DFT results

trigonal SrIrIO6 (P312, No. 149) / r²SCAN shifted to the HSE06 gap + SOC / calculated onset energy in excess of the band gap Eg 0.17 eV / photon energy hν at the 10 per micron onset of direct absorption 2.29 eV / 589 nm absorption coefficient due to k-conserving transitions 0.00 per μm / ideal solar cell efficiency η (thickness L = 0.5 μm, direct absorption) 17.1 %
rhombohedral ScSbSeTe2 (R3m, No. 160) / rVV10 / elastic stiffness constant C13 22.02 GPa / elastic stiffness constant C33 55.55 GPa / elastic stiffness constant C44 21.27 GPa / polycrystalline Poisson's ratio ν (Hill average) 0.257
monoclinic AgMn(PO4)2 (P21/c, No. 14) / r²SCAN+U / maximum local magnetic moment 2.56 Bohr magnetons / μ0M 0.00 T / energy advantage of parallel spin alignment over the best alternative arrangement -19 meV per magnetic atom
cubic NbAu2Zn (Fm-3m, No. 225) / GGA-PBEsol / lowest optical phonon frequency at Γ (imaginary shown as negative) 95.84 cm⁻¹
monoclinic ordered GeSe1.5S0.5 (Cm, No. 8) / r²SCAN+rVV10 (remark: elastically unstable) / elastic tensor component C44 0.0 GPa / elastic tensor component C55 2.7 GPa / elastic tensor component C66 2.6 GPa / elastic tensor component C15 -2.5 GPa / elastic tensor component C25 2.3 GPa / elastic tensor component C35 2.5 GPa
A-type Y2O3 (P-3m1), holes / HSE06 + SOC / maximum PF/τ at 300 K 13 ×10¹⁰ W/(m K² s) / maximum PF/τ at 600 K 38 ×10¹⁰ W/(m K² s) / maximum PF/τ at 900 K 60 ×10¹⁰ W/(m K² s)
tetragonal Mg2MoIr5B2 (P4/mbm, No. 127) / r²SCAN / average interband dielectric loss factor ε″ over the 800–2500 nm band 27
tetragonal Mg4PdAl (I422, No. 97) / LDA / mean atomic volume 18.8 Å³ per atom